Simulation summary

When Ag6AtCl5 (C2/m) is calculated with r2SCAN, the convex hull distance ΔE_hull is 21 meV per atom, the theoretical density is 6.24 g/cc and the E_form (SOC) is -0.525 eV atom⁻¹. We ran r2SCAN+rVV10 on CsYGeI6 (P312) and found that its convex hull distance ΔE_hull is 48 meV per atom, its crystal binding energy relative to isolated atoms is 3.18 eV atom⁻¹, its theoretical density is 4.02 g/cc and its E_form (SOC) is -1.178 eV atom⁻¹. When Cs2PbCrCl6 (I4/m) is calculated with r2SCAN+U+rVV10, the convex hull distance ΔE_hull is 20 meV per atom, the theoretical density is 4.07 g/cc and the E_form (SOC) is -1.739 eV atom⁻¹. We ran r2SCAN+U on KTl2PuBr6 (P2_1/c) and found that its convex hull distance ΔE_hull is 18 meV per atom and its theoretical density is 5.25 g/cc. We ran r2SCAN+U on Ni3CoF8 (C222) and found that its convex hull distance ΔE_hull is 100 meV per atom and its theoretical density is 4.30 g/cc. When C16H11NO (P-1) is calculated with r2SCAN+rVV10, the convex hull distance ΔE_hull is 438 meV per atom, the crystal binding energy relative to isolated atoms is 5.19 eV atom⁻¹ and the theoretical density is 1.29 g/cc. We ran r2SCAN+rVV10 on Cs3Sn2Br5Cl2 (I4/mmm) and found that its convex hull distance ΔE_hull is 28 meV per atom, its crystal binding energy relative to isolated atoms is 3.16 eV atom⁻¹, its theoretical density is 3.86 g/cc and its E_form (SOC) is -1.542 eV atom⁻¹. When NpH2F4 (P2/m) is calculated with r2SCAN+rVV10, the convex hull distance ΔE_hull is 113 meV per atom, the crystal binding energy relative to isolated atoms is 4.66 eV atom⁻¹, the theoretical density is 4.96 g/cc and the E_form (SOC) is -2.778 eV atom⁻¹. We ran r2SCAN+U on Cs2PuI4Cl2 (C2/m) and found that its convex hull distance ΔE_hull is 43 meV per atom and its theoretical density is 4.64 g/cc. We ran r2SCAN+rVV10 on LaPuNI2Br (C2/m) and found that its convex hull distance ΔE_hull is 13 meV per atom, its crystal binding energy relative to isolated atoms is 4.67 eV atom⁻¹, its theoretical density is 6.62 g/cc and its E_form (SOC) is -1.799 eV atom⁻¹. When AlAsS4 (P-42c) is calculated with r2SCAN+rVV10, the convex hull distance ΔE_hull is 87 meV per atom, the crystal binding energy relative to isolated atoms is 3.69 eV atom⁻¹ and the theoretical density is 2.54 g/cc. When LiBi2IrO6 (P21/c) is calculated with r2SCAN, the convex hull distance ΔE_hull is 7 meV per atom, the crystal binding energy relative to isolated atoms is 4.33 eV atom⁻¹, the theoretical density is 9.36 g/cc and the E_form (SOC) is -1.214 eV atom⁻¹. When BiCrI6 (C2) is calculated with r2SCAN+U+rVV10, the convex hull distance ΔE_hull is 24 meV per atom, the theoretical density is 5.42 g/cc and the E_form (SOC) is -0.470 eV atom⁻¹. We ran r2SCAN+rVV10 on Cs2Cu2PaSe4 (C2/m) and found that its convex hull distance ΔE_hull is 0.0 meV per atom, its crystal binding energy relative to isolated atoms is 4.27 eV atom⁻¹, its theoretical density is 6.24 g/cc and its E_form (SOC) is -1.209 eV atom⁻¹. When Fr2SrV4O12 (P4/mmm) is calculated with r2SCAN+U, the convex hull distance ΔE_hull is 0.0 meV per atom, the theoretical density is 4.31 g/cc and the E_form (SOC) is -2.555 eV atom⁻¹. We ran r2SCAN+U+rVV10 on RbFe2SnBr8 (P1) and found that its convex hull distance ΔE_hull is 104 meV per atom, its theoretical density is 3.94 g/cc and its E_form (SOC) is -0.939 eV atom⁻¹. When MnAlCm3S7 (P63) is calculated with r2SCAN, the convex hull distance ΔE_hull is 0.0 meV per atom, the crystal binding energy relative to isolated atoms is 5.12 eV atom⁻¹, the theoretical density is 6.71 g/cc, the M_tot is 0.00 μB per formula unit and the E_form (SOC) is -1.868 eV atom⁻¹. We ran r2SCAN on NaPuO(PO4) (C2/c) and found that its convex hull distance ΔE_hull is 30 meV per atom, its crystal binding energy relative to isolated atoms is 5.56 eV atom⁻¹, its theoretical density is 5.43 g/cc and its E_form (SOC) is -2.841 eV atom⁻¹. We ran r2SCAN+rVV10 on P3N3Cl3F3 (Cmc2_1) and found that its convex hull distance ΔE_hull is 24 meV per atom, its crystal binding energy relative to isolated atoms is 3.98 eV atom⁻¹ and its theoretical density is 2.31 g/cc. We ran r2SCAN on RbNa3SnO4 (I4_1/a) and found that its convex hull distance ΔE_hull is 8 meV per atom, its crystal binding energy relative to isolated atoms is 3.77 eV atom⁻¹, its theoretical density is 3.66 g/cc and its E_form (SOC) is -1.699 eV atom⁻¹. When MgPaPuO6 (P-31c) is calculated with r2SCAN+U, the convex hull distance ΔE_hull is 101 meV per atom and the theoretical density is 8.20 g/cc. When Lu4Zr3O12 (P-1) is calculated with r2SCAN, the convex hull distance ΔE_hull is 0.0 meV per atom, the crystal binding energy relative to isolated atoms is 7.43 eV atom⁻¹ and the theoretical density is 8.00 g/cc. When BaYMnS4 (P-1) is calculated with r2SCAN, the convex hull distance ΔE_hull is 98 meV per atom, the crystal binding energy relative to isolated atoms is 4.87 eV atom⁻¹ and the theoretical density is 3.98 g/cc. When Na2LaHoTe4 (P2/m) is calculated with r2SCAN+rVV10 (remark: 4f levels left out), the convex hull distance ΔE_hull is 9 meV per atom, the theoretical density is 5.51 g/cc and the E_form (SOC) is -1.581 eV atom⁻¹.